[GGA-PBEsol] Ag₃TeSe₃F [R3m]: volume = 25.8 Å³/atom
[r²SCAN+U] Sr3Ti2MoO9 [C2/m]: elastic constant (C46) = 24.6 GPa
[r²SCAN] FeSe2 [Pa-3], neutral Fe vacancy, Fe-rich: formation energy = 1.76 eV
[r²SCAN] In₂AuAgO₄ [P6̄m2]: mean Bader basin volume (Ag) = 21.5 Å³, mean Bader basin volume (Au) = 22.5 Å³, mean Bader basin volume (In) = 11.7 Å³, mean Bader basin volume (O) = 12.6 Å³
[GGA-PBEsol] AgCoRu₆ [P4/mmm], Cd(Ag), 1 of 4 replaced: density of states within about 0.4 eV of the Fermi level = 1.296 states/eV per atom
[Boltzmann equation in r²SCAN] sodium germanate [Cmc2₁]: share of the lattice thermal conductivity that is tunnelling between modes at 300 K by the Boltzmann equation in r2SCAN = 7.77 %, ratio of the best direction's lattice thermal conductivity to the worst's at 300 K by the Boltzmann equation in r2SCAN = 1.43, lattice thermal conductivity in its worst direction at 300 K by the Boltzmann equation in r2SCAN = 4.31 W/(m K), mean width of the phonons, as a share of their frequency, at 300 K by the Boltzmann equation in r2SCAN = 2.71 %, mean lattice thermal conductivity in r2SCAN at 300 K = 5 W/(m K)
[HSE] Pt₂KSe₃ [R3̄m]: electronic permittivity = 8.22, refractive index = 2.87, birefringence = 1.094, reflectance below the gap = 0.233, electronic polarisability = 25.2 Å³ per formula unit
[r²SCAN+rVV10] non-crystalline GaAsSe (atomic ratio Ga:As:Se = 17:48:35) (remark: a learned potential made the glass; the alloy has partly unmixed): harmonic heat capacity (500 K) = 0.324 J/(g K), harmonic heat capacity (600 K) = 0.326 J/(g K)
[B3LYP] Heusler SnCuRh₂: lattice constant a = 6.245 Å [experiment: a = 6.146 Å (L21 Heusler, powder, 298 K)]
[PET-MAD-S 1.6 (machine-learned potential)] Cs2Li4AsSb [Pmm2]: lowest optical phonon at the zone centre (negative if imaginary) = 35.94 cm⁻¹
[r²SCAN+rVV10] GeIrS₃ [P2₁/m], (0 0 1) face, outermost layer S, subsurface S and Ge: surface energy = 0.18 J/m2
[r²SCAN] Mg₂Y₂La [Cmcm]: density = 4.00 g/cm³, energy above competing phases = 26 meV/atom, cohesive energy = 3.19 eV/atom
[r²SCAN+D3(BJ)-ATM] In2GaAlAs4 [Pm], O substituting for As (next to 1 Ga and 3 In), 1 in 16 (remark: doubtful: it includes the strain energy of another functional's geometry): substitution energy = -1.17 eV
[r²SCAN+rVV10] hexagonal barium iodide, 300 K: median free path (heat carriers) = 3.0 nm, median speed (heat carriers) = 1.2 km/s, median lifetime (heat carriers) = 2.4 ps
[r²SCAN] Ir₄Cr₃W [I4/mmm] (remark: metallic, and in good metals electrons carry most of the heat): bulk over shear modulus = 1.62, longitudinal sound speed = 5.16 km/s, transverse sound speed = 3.00 km/s, mean sound speed = 3.33 km/s, Debye temperature = 412 K, minimum lattice thermal conductivity = 1.1 W/(m K)
[r²SCAN] Zr₅CaN₆ [C2/m]: elastic constant (C44) = 178 GPa, elastic constant (C55) = 176 GPa, elastic constant (C66) = 163 GPa, elastic constant (C15) = -21.9 GPa, elastic constant (C25) = 24.3 GPa, elastic constant (C35) = 1.5 GPa
[r²SCAN] TbPdSn [Pnma]: resistivity at 300 K (a) = 50 μΩ cm, resistivity at 300 K (b) = 31 μΩ cm, resistivity at 300 K (c) = 46 μΩ cm
[PET-OMat-S (machine-learned potential)] RbGaBr2Cl [P-1]: bulk modulus = 5 GPa
[r²SCAN] YMgPdCu [F-43m]: permittivity at 633 nm (ε1) = -8.9, permittivity at 633 nm (ε2) = 4.2
[r²SCAN+U] WLuSr₂O₆ [C2/m]: bulk over shear modulus = 2.41, longitudinal sound speed = 5.62 km/s, transverse sound speed = 2.90 km/s, mean sound speed = 3.25 km/s, Debye temperature = 405 K, minimum lattice thermal conductivity = 1.1 W/(m K)
[r²SCAN+U] CrSnO4 [C2/m]: sizes of spin moments (with spin-orbit coupling, Cr) = 1.81 μB, net spin moment (with spin-orbit coupling) = 2.00 μB per formula unit
[r²SCAN] ZnPt₄Ba₂Sb₃ [P4̄m2]: mean interband ε2 from 800 to 2500 nm = 20
[r²SCAN+rVV10] In₄P₆S₁₈ [P2₁/c]: elastic constant (C44) = 30.0 GPa, elastic constant (C55) = 13.3 GPa, elastic constant (C66) = 10.5 GPa, elastic constant (C15) = 2.0 GPa, elastic constant (C25) = -7.4 GPa, elastic constant (C35) = -16.9 GPa
[PET-MAD-S 1.6+D3(BJ) (machine-learned potential)] Al2Ga2TeSSe4 [Pm]: volume = 23.3 Å³/atom